Calculated properties

hexagonal In3 Mg3 Ni1 Rh2 [P-62m, No. 189], neutral Mg-on-Rh antisite, 27-atom cell, chemical potentials of the pure elements
functional: DFT-PBEsol
formation energy: 0.97 eV

La2ScPd4Si3 [P-4m2]
functional: DFT-r2SCAN
states at the Fermi level: 0.73 per eV per atom